We ran r2SCAN on Cs2OsO2F4 (C2/m) and found that its minimum optical phonon frequency ω_min at the Γ point (imaginary modes negative) is 56.93 1/cm, its average high-frequency dielectric constant is 2.613 and its orientationally averaged refractive index in the long-wavelength limit is 1.617.